According to DFT (r2SCAN), Y2Ni3Si5 (Ibam) (remark: metallic, and in good metals electrons carry most of the heat) has a κ_el at 300 K from the Wiedemann–Franz relation of 32 W m-1 K-1, a Pugh ratio (K/G) of 1.72, a v_l of 6.80 km/s, a shear wave velocity of 3.89 km/s, a mean sound speed of 4.32 km/s, a Debye temperature of 523 K and a minimum lattice thermal conductivity κ_min of 1.3 W m-1 K-1.
According to hybrid DFT (HSE06), Cs4AsH (C2/c) has a formation energy per atom of -0.22 eV/atom.
According to DFT (r2SCAN), V2RuC (R-3m) has a plasma frequency of 5.27 eV, a root-mean-square Fermi velocity of 4.16 ×10⁵ m/s, a ρ_0 × λ of 8.00 ×10⁻¹⁶ Ω m², a minimum plasma energy ħω_p of 3.56 eV, a max. plasma freq. of 5.95 eV and an electrical resistivity times electron mean free path (ρ·λ) for transport along the best axis of 6.55 ×10⁻¹⁶ Ω m².
According to r2SCAN+rVV10, BaSb2S4 (Cmcm) has a calculated minimum direct band gap of 0.39 eV and a calculated band gap including spin-orbit coupling of 0.29 eV.
According to r2SCAN+rVV10, RbHgI6 (C2/m) has a Hg–I nearest-neighbor distance of 2.63 Å, a smallest iodine–iodine separation d_min of 3.02 Å and a Rb–I nearest-neighbor distance of 3.64 Å.
At the r2SCAN+rVV10 shifted to the HSE06 gap level, (H3O)AsF6 (P-1) shows a direct optical absorption onset E_onset at 1 μm⁻¹ of 8.42 eV, a calculated absorption onset energy minus bandgap of 0.46 eV, a direct optical absorption onset E_onset at 10 μm⁻¹ of 8.80 eV, a direct optical absorption coefficient α at λ = 589 nm of 0.00 per μm and a limiting efficiency of a 0.5-micrometre-thick solar cell based on the direct absorption spectrum of 0.0 %.
At the DFT (r2SCAN) level, TaW3 (Immm) shows an upper limit of the phonon spectrum of 219 cm⁻¹, a DOS-weighted average phonon frequency ω_av of 163 cm⁻¹, an equivalent Debye temperature for the first phonon frequency moment of 312 K, a widest phononic band gap of 0 cm⁻¹, a vibrational energy at 0 K of 30.2 meV atom⁻¹ and a c_V(298 K) of 0.129 J/(g K).
At the DFT (r2SCAN) level, Sc5Bi3 (P6_3/mcm) shows a N(E_F) of 0.62 per eV per atom.